Simulation summary

| Crystal | Space group | Theory | Result |
|---|---|---|---|
| lanthanum ruthenium iridium germanide (La2RuIr3Ge4) | P-4m2 | r²SCAN | principal component of the electric field gradient at the lanthanum site 2.24 ×10²¹ V/m²; lanthanum electric field gradient (EFG) asymmetry parameter 0.50; magnitude of CQ(La) 11.2 MHz; highest ν_NQR(La) 2.33 MHz; ruthenium electric field gradient (EFG) asymmetry parameter 0.00 |
| copper zinc germanide (Cu9Zn2Ge) | P4/mmm | MS0 | E_form -0.1 eV/atom |